Computed values

r2SCAN meta-GGA predicts that Ga2 Hf1 Ni4 Sc1 [P6̄m2] has a bare intraband plasma frequency ħω_p of 4.45 eV, a minimum unscreened ħω_p over polarizations of 3.15 eV, a lowest plasmon energy of 14.45 eV, a negative of the ratio of the real to the imaginary part of the permittivity at 633 nm of 0.08, a fraction of incident sunlight absorbed by an opaque specimen of 44 % and a daylight transmittance of a 10 nm film of 34 %. HISS gives Ag2 In1 Sr2 (101) [P4/mbm] (t_film = 9.4 Å) (remark: doubtful: it includes the strain energy of another functional's geometry) a γ_surf of 0.58 J/m². r2SCAN+U gives Cl2 Cu1 O12 Te4 Zn4 [P1̄] a net magnetic moment μ of 0.04 μB per atom. HSE06 hybrid DFT gives Yb on Al's site in amorphous AlN (mean over sites) (remark: this method failed its lab check in oxides; a learned potential made the glass; the carrier often lies away from the defect) a transition level ε(+1/0) measured from the VBM of 0.39 eV and a transition level ε(+1/0) measured down from the CBM of 3.13 eV. r2SCAN+rVV10 predicts that Al1 In1 Mn1 Se4 [I4̄] has an electron DOS effective mass of 0.32 m_0, an effective conduction band density of states (300 K) of 4.5e+18 cm^-3, an energy separation to the next conduction band of the same spin of 0.59 eV, a mh* of 2.7 m_0, a valence band DOS mass of 3.3 m_0 and an effective density of states at the valence band edge at 300 K of 1.5e+20 cm^-3. r2SCAN meta-GGA gives Ca2 In1 Ir2 (001) [Immm] (Ca termination above Ir₂In) a directionally averaged tensile surface stress of 1.5 N/m. r2SCAN meta-GGA gives In3 Pd1 Pt2 Zn3 Zr3 [Imm2] an average volume per atom of 17.9 Å³ per atom. DFT (PBEsol) gives Y2MgNi2 [P4/mbm] a bulk elastic modulus of 77 GPa.